Calculated properties

IrNaS2 (R3m)
functional: PBEsol0
theoretical minimum direct band gap: 2.731 eV

ordered GaSe0.5S0.5 (R3m), +2% equibiaxial strain in (0001), other strain components zero
functional: LDA
theoretical minimum direct band gap: 0.776 eV

ordered MoS1.5Te0.5 (C2/m), two-dimensional (2D) nanosheet, number of layers: 2
functional: r2SCAN+D3(BJ)
theoretical minimum direct band gap: 1.464 eV

Ag6RbCsTe4 (C2/m), +0.8% uniaxial deformation along [001]
functional: HSE06
theoretical minimum direct band gap: 2.960 eV
E_strain: 0.084 meV atom⁻¹
uniaxial stress (tension positive): 0.086 GPa